Simulation summary

- I4/m Ti5Se4(110) on P4/nmm BiOI(001): r2SCAN+rVV10 shortest distance across 3.28 Å
- Co2FeAl(110)/orthorhombic SrZrO3(001), lattice match 2: r2SCAN+rVV10 shortest distance across 1.94 Å, interface dipole 1.91 eV
- NdMg2(110)/BeS(110): r2SCAN+rVV10 shortest distance across 2.63 Å, interface dipole -0.97 eV
- Im-3m K(100) on Fm-3m LiBr(100): r2SCAN+rVV10 shortest distance across 3.80 Å, interface dipole 0.398 eV
- AuSn(0001)/BeS(110): r2SCAN+rVV10 shortest distance across 2.35 Å, interface dipole -0.71 eV
- Zr3AlN(001)/ScPO4(100): r2SCAN+rVV10 shortest distance across 2.13 Å, interface dipole -0.15 eV
- TiAl(101)/CaAl4O7(110): r2SCAN+rVV10 shortest distance across 1.89 Å, interface dipole 1.29 eV
- Pt(110)/AgInTe2(110): r2SCAN+rVV10 shortest distance across 2.55 Å, interface dipole 0.80 eV
- cubic C(110)/KCl(110), lattice match 2: r2SCAN+rVV10 shortest distance across 3.10 Å
- Fm-3m Al(111) on R-3m RbLuS2(10-14): r2SCAN+rVV10 shortest distance across 2.37 Å, interface dipole 1.30 eV
- RuAl(100)/ZnSe(110): r2SCAN+rVV10 shortest distance across 2.41 Å, interface dipole -0.580 eV
- CuAl(001)/AgGaS2(101): r2SCAN+rVV10 shortest distance across 2.26 Å, interface dipole -0.25 eV
- NdTe(100)/Ag2MoO4(110): r2SCAN+rVV10 shortest distance across 2.16 Å, interface dipole -1.32 eV
- SrPd2(110)/Mg2Ge(110): r2SCAN+rVV10 shortest distance across 2.39 Å, interface dipole -0.12 eV
- NbP(001)/BaAgSb(10-10): r2SCAN+rVV10 shortest distance across 2.76 Å
- Pt2Si(101)/monoclinic Al2O3(100): r2SCAN+rVV10 shortest distance across 2.55 Å, interface dipole 0.52 eV